Crystal & Symmetry & Case & Theory & Remark & Result \\
\hline
K2 Rb1 Sc3 Te6 & Cm & - & AK13 & doubtful & hole mass (harmonic mean over directions) 0.487 m_e \\
Hf5 Rh4 Ta1 & P4/mmm & - & DFT-r2SCAN & - & plasma frequency 4.67 eV; rms Fermi velocity 4.74 ×10⁵ m/s; resistivity times mean free path 11.3 ×10⁻¹⁶ Ω m²; lowest plasma frequency 2.09 eV; highest plasma frequency 5.53 eV; resistivity times mean free path along best axis 8.18 ×10⁻¹⁶ Ω m² \\
Nb1 Ru2 Sc1 & Fm$\bar{3}$m & - & DFT-r2SCAN & - & interband ε2 (0.5 eV) 89; interband ε2 (0.75 eV) 47; interband ε2 (1 eV) 28; interband ε2 (1.25 eV) 27; interband ε2 (1.5 eV) 29; interband ε2 (2 eV) 30 \\
Na3Co3MnO8 & R-3m & - & r²SCAN+U shifted to the HSE06 gap & - & refractive index at 589 nm (across c) 2.36; refractive index at 589 nm (along c) 2.04 \\
F6 Ge1 Zn1 & P$\bar{3}$1c & - & DFT-r2SCAN & - & vibrational free energy (50 K) 59 meV/atom; vibrational free energy (100 K) 57 meV/atom; vibrational free energy (200 K) 47 meV/atom; vibrational free energy (298 K) 29 meV/atom; vibrational free energy (600 K) -64 meV/atom; vibrational free energy (1000 K) -245 meV/atom \\
AgInSe2 & Pna21 & electrons & r²SCAN with spin–orbit coupling & The undoped crystal's own electrons and holes change the coefficient by 10 μV/K or more up to 10¹⁸ per cm³ at 900 K, and the second set's often at heavier doping and lower temperature too. Those values hang on the gap, and on giving electrons and holes the same relaxation time. r2SCAN usually makes a gap too narrow. HSE06 gives these bands a gap of 0.99 eV & Seebeck coefficient at 600 K (doping 1e+18 per cm³) -263 μV/K; Seebeck coefficient at 600 K (doping 1e+19 per cm³) -110 μV/K \\
Mg1 Ni1 O3 & R$\bar{3}$ & - & r²SCAN+U & - & electron Frohlich coupling 1.80; electron polaron binding 127 meV; hole Frohlich coupling 1.68; hole polaron binding 118 meV; mean longitudinal polar phonon 69 meV \\
Cu2 Hg1 Se4 Si1 & Pmn2$_{1}$ & neutral Cu monovacancy (VCu), copper-rich environment & DFT-r2SCAN & - & unrelaxed formation energy 0.31 eV \\